Simulation summary

1. C2H2KN9 in P21/c: r²SCAN+rVV10 energy above hull 220 meV/atom, cohesive energy 4.58 eV/atom, density 1.97 g/cm³
2. Cs2CdF4 in I4/mmm: r2SCAN meta-GGA energy above hull 0.0 meV/atom, cohesive energy 3.63 eV/atom, density 5.10 g/cm³
3. RaCl2 in Fm-3m: r²SCAN+rVV10 energy above hull 15 meV/atom, cohesive energy 4.39 eV/atom, density 4.72 g/cm³, formation energy with spin-orbit coupling -2.951 eV/atom; vs expt.: RaCl2 (phase not stated): density 4.91 g/cm³ (monoclinic)
4. Gd₃U₂O₁₀ in Cm: r²SCAN+U energy above hull 9 meV/atom, density 9.45 g/cm³
5. K₃NaTl₄Br₈ in R3̄m: r²SCAN+rVV10 energy above hull 30 meV/atom, cohesive energy 2.99 eV/atom, density 4.82 g/cm³, formation energy with spin-orbit coupling -1.370 eV/atom
6. Cr₂Ti₆O₁₅ in P1̄: r²SCAN+U energy above hull 25 meV/atom, density 4.40 g/cm³
7. Mn₆O₇F₅ in Amm2: r²SCAN+U energy above hull 36 meV/atom, density 4.68 g/cm³
8. C₁₆H₁₆BrNO in P2₁: r²SCAN+rVV10 energy above hull 180 meV/atom, cohesive energy 4.96 eV/atom, density 1.57 g/cm³
9. Ba₂Mn₂PO₃F₇ in P2₁/c: r²SCAN+U energy above hull 0.0 meV/atom, density 4.43 g/cm³
10. FrLiWO₄ in I4̄: r²SCAN+U energy above hull 0.0 meV/atom, density 5.30 g/cm³
11. CdZn2PBr3 in Pm: r²SCAN+rVV10 energy above hull 24 meV/atom, cohesive energy 2.55 eV/atom, density 4.52 g/cm³
12. Cs₂Zn₃PuF₁₂ in C2/m: r²SCAN+U energy above hull 36 meV/atom, density 5.02 g/cm³
13. KCaBiBr6 in P-31c: r²SCAN+rVV10 energy above hull 13 meV/atom, cohesive energy 3.20 eV/atom, density 3.93 g/cm³, formation energy with spin-orbit coupling -1.533 eV/atom
14. K₂Pt in Fm3̄m: r2SCAN meta-GGA energy above hull 139 meV/atom, cohesive energy 2.49 eV/atom, density 4.22 g/cm³, formation energy with spin-orbit coupling 0.045 eV/atom
15. copper selenophosphate (Cu₃PSe₄) in Pmn2₁: r2SCAN meta-GGA energy above hull 0.0 meV/atom, cohesive energy 3.35 eV/atom, density 5.47 g/cm³
16. Zn₂Sn₂SbAs₃ in C2: r²SCAN+rVV10 energy above hull 14 meV/atom, cohesive energy 2.98 eV/atom, density 5.62 g/cm³, formation energy with spin-orbit coupling -0.192 eV/atom